Calculated properties

r2SCAN gives AgGa in P-6m2 an energy above the convex hull of 50 meV per atom, a cohesion energy of 2.81 eV per atom, a total density of states (TDOS) at EF of 0.25 per eV per atom, a bare Sommerfeld coefficient of 1.18 mJ/(mol K²) and a calculated density of 8.69 g/cm³.
r2SCAN gives AuCaGaMg in Cmc2_1 an energy above the convex hull of 49 meV per atom, a cohesion energy of 3.11 eV per atom, a total density of states (TDOS) at EF of 0.39 per eV per atom, a bare Sommerfeld coefficient of 3.68 mJ/(mol K²), a calculated density of 6.43 g/cm³ and a ΔEf with SOC of -0.613 eV per atom.
r2SCAN gives Y8Pd2Au in C2/m an energy above the convex hull of 67 meV per atom, a cohesion energy of 4.53 eV per atom, a total density of states (TDOS) at EF of 0.98 per eV per atom, a bare Sommerfeld coefficient of 25.3 mJ/(mol K²), a calculated density of 6.24 g/cm³ and a ΔEf with SOC of -0.483 eV per atom.
r2SCAN predicts that InRh4Y3 in P4/mmm has an energy above the convex hull of 23 meV per atom, a cohesion energy of 5.38 eV per atom, a total density of states (TDOS) at EF of 0.41 per eV per atom, a bare Sommerfeld coefficient of 7.76 mJ/(mol K²) and a calculated density of 8.70 g/cm³.